Computed values

ZrGe2S3Se3 [Cm, no. 8] by rev-vdW-DF2 => E_form -0.59 eV/atom
PdRhYGe2 [I-4m2, no. 119] by r²SCAN => E_form -0.86 eV/atom
B2 InLa by r²SCAN => E_form -0.64 eV/atom
Bi4SnSe4 [C2/m] by r²SCAN => E_form -0.23 eV/atom
Mg2Cd3TeS4 [I-4m2] by r²SCAN => E_form -1.07 eV/atom
GaAgSr2 [Amm2, no. 38] by r²SCAN => E_form -0.34 eV/atom
C7H3CdNO4 [P2_1/c, no. 14] by r2SCAN+rVV10 => E_form -0.52 eV/atom
AlZnSbTe [P3m1, no. 156] by HSE => E_form -0.44 eV/atom
Mo2KSbO8 [P-1, no. 2] by r²SCAN => E_form -2.03 eV/atom
HfP2S6 [Fdd2, no. 43] by r²SCAN => E_form -0.80 eV/atom
α-tin monosulfide [Pnma, no. 62], ISPIN = 1 by r2SCANh => E_form -0.39 eV/atom; vs expt.: SnS (Pnma): formation enthalpy -0.542 eV/atom (298 K)
C14 Cr2Ti by r²SCAN => E_form 0.10 eV/atom